DFT results

At the PBEsol+D3(BJ) level, trigonal Cd2OS (P3m1, no. 156) shows a unit cell volume of 77.94 Å³, a number of formula units Z of 1 and a volume per atom of 19.48 Å³. According to PET-OMat-S (machine-learned potential), trigonal PtPd2Te3Se3 (P3m1, no. 156) has a unit cell volume (9 atoms) of 207.1 Å³. At the HSEsol level, monoclinic Sm2Mn3Sb4S12 (C2/m, no. 12) shows a unit cell volume of 895.4 Å³, a number of formula units Z of 2 and a volume per atom of 21.32 Å³. At the r2SCAN meta-GGA level, tetragonal TlInSe2 (I4/mcm, no. 140) shows a unit cell volume of 461.1 Å³, a number of formula units Z of 4 and a volume per atom of 28.82 Å³.